DFT results

FrAu₃SeS in No. 8; PET-MAD-S 1.6+D3(BJ) (machine-learned potential) (remark: doubtful: it relaxed to a cell whose proportions differ from the given one's by over 8%); unit-cell volume: 354.6 Å³; number of formula units Z: 2
A15 Ta₃Au in No. 223; PET-MAD-S 1.6 (machine-learned potential); unit-cell volume: 141.5 Å³; number of atoms in the cell: 8
ordered Cs₀.₈K₀.₂H in No. 166; PBEsol; unit-cell volume (hexagonal axes, 30 atoms): 862.2 Å³
KCaBr₃ (potassium calcium bromide) in No. 63; r2SCAN; unit-cell volume (Z = 4): 647.4 Å³
DyNiCuSi₂ in No. 119; r2SCAN; unit-cell volume: 150.6 Å³; number of formula units Z: 2
KSr2LaTe4 in P2/m; r2SCAN+rVV10; unit-cell volume: 296.6 Å³; number of atoms in the cell: 8
Hf3VO8 in C222; PET-OMat-S (machine-learned potential); unit-cell volume (24 atoms): 324.0 Å³
Gd₂SnO₄ in No. 15; r2SCAN+rVV10; unit-cell volume: 895.4 Å³; number of atoms in the cell: 56
Sr3CaAg6In2 in Pm; PBEsol; unit-cell volume: 299.6 Å³; number of formula units Z: 1; volume per atom: 24.96 Å³
GaNbO₄ (gallium niobate) in No. 216; PBEsol; unit-cell volume (Z = 4): 599.2 Å³
ordered Mg₀.₂₅Cd₀.₁₂₅Hg₀.₆₂₅Se₀.₂₅Te₀.₇₅ in No. 1; r2SCAN; unit-cell volume (16 atoms): 536.0 Å³
TaS₂ (tantalum disulfide) in No. 194; PBE; unit-cell volume: 135.4 Å³; number of formula units Z: 2; volume per atom: 22.57 Å³
Hf₂TiNi₃PdAs₄ in No. 6; r2SCAN; unit-cell volume (11 atoms): 176.6 Å³
ZrNbSn in No. 194; r2SCAN; unit-cell volume (Z = 2): 123.1 Å³; volume per atom: 20.51 Å³
TiNiAgAl in F-43m; EAM (force field); unit-cell volume (16 atoms): 255.5 Å³; volume per atom: 15.97 Å³
ScBP2 in Amm2; PBEsol; unit-cell volume: 494.6 Å³; number of formula units Z: 8
AlMo(BO₃)₂ in No. 148; r2SCAN+U; unit-cell volume (hexagonal axes, Z = 3): 269.7 Å³; volume per atom: 8.990 Å³
HBr phase III in Cmc21; r2SCAN+rVV10; unit-cell volume: 171.9 Å³; number of atoms in the cell: 8
Nb₂O₃ (niobium(III) oxide) in No. 75; r2SCAN; unit-cell volume (15 atoms): 182.7 Å³
Pt6Zn2PbSb3 in Pm; r2SCAN; unit-cell volume: 234.4 Å³; number of formula units Z: 1
ZrTi₆Si₄ in No. 166; r2SCAN; unit-cell volume (hexagonal axes, 33 atoms): 528.1 Å³
Mg6Bi2N in Fm-3m; r2SCAN+SOC; unit-cell volume (36 atoms): 736.0 Å³
MnPt₅ in No. 65; PBEsol; unit-cell volume: 176.4 Å³; number of formula units Z: 2
SnPbGe₂ in No. 26; PET-OMAD-S (machine-learned potential); unit-cell volume: 240.9 Å³; number of formula units Z: 2
Mn2Ti3Sb(PO4)6 in R3; r2SCAN+U; unit-cell volume (hexagonal axes, 108 atoms): 1362 Å³
KRbLaBiSe4 in P2/m; PBEsol; unit-cell volume (Z = 1): 252.0 Å³
ZnCdGeSiO₆ in No. 146; SevenNet-0 (machine-learned potential); unit-cell volume (hexagonal axes): 318.9 Å³; number of formula units Z: 3; volume per atom: 10.63 Å³
mu-Nb6Co7 in R-3m; PBE; unit-cell volume (hexagonal axes, Z = 3): 535.5 Å³
Al₂PAs in No. 115; WC; unit-cell volume: 86.68 Å³; number of formula units Z: 1
ordered Hf₀.₅Zr₀.₅O₂ in No. 88; r2SCAN; unit-cell volume (24 atoms): 267.0 Å³; volume per atom: 11.13 Å³
Ru₂Pt in No. 164; PET-OMAD-S (machine-learned potential); unit-cell volume (Z = 1): 41.72 Å³
α-cristobalite silica; LDA; unit-cell volume: 166.4 Å³; number of formula units Z: 4